Calculated properties

Within r2SCAN meta-GGA, SnTa (space group I4/mmm) is found to have a resistivity times mean free path, ρλ (in the basal plane) of 12.16 10⁻¹⁶ Ω m² and a resistivity times mean free path, ρλ (along c) of 25.50 10⁻¹⁶ Ω m². TiZrCN (space group R3m) (on the lattice of HfZrCN) was studied in r2SCAN meta-GGA, where its resistivity times mean free path, ρλ (in the basal plane) equals 10.15 10⁻¹⁶ Ω m² and its resistivity times mean free path, ρλ (along c) equals 10.85 10⁻¹⁶ Ω m². Within GGA-PBEsol, YZr3 (space group P4/mmm) is found to have a resistivity times mean free path, ρλ (in the basal plane) of 9.927 10⁻¹⁶ Ω m² and a resistivity times mean free path, ρλ (along c) of 9.634 10⁻¹⁶ Ω m².